Task: estimate the r²SCAN result for Ca2Sn2S3I2 (P-3m1).
Answer: hole mass in the heaviest direction 0.74 mₑ, holes' distance to the next band at their edge 0.98 eV, electrons' least distance to the next band, among the states near their edge 1.07 eV, holes' least distance to the next band, among the states near their edge 0.87 eV and mean hole mass within the layers in r2SCAN 0.48 mₑ

Q: What does r²SCAN+rVV10 give for PbBi₂OS₃ (P4/nmm, #129)?
A: The hole mass in the heaviest direction is 34.08 mₑ, the holes' distance to the next band at their edge is 0.20 eV, the electrons' least distance to the next band, among the states near their edge is 0.00 eV, the holes' least distance to the next band, among the states near their edge is 0.00 eV and the mean mass of the heavier carrier is 0.38 mₑ.